Simulation summary

Crystal  Space group  Theory  Remark  Magnetic moment [μB/formula unit]
CdZnMn2Te4  I-42m  r2SCAN+rVV10  -  0.00
h-lithium borohydride  -  r2SCAN+rVV10  -  0.00
Mn2PAsS6  Cm  PBE+D2  another spin order may be lower  8.0
Y11Rh4In9  Cmmm  r²SCAN  -  0.00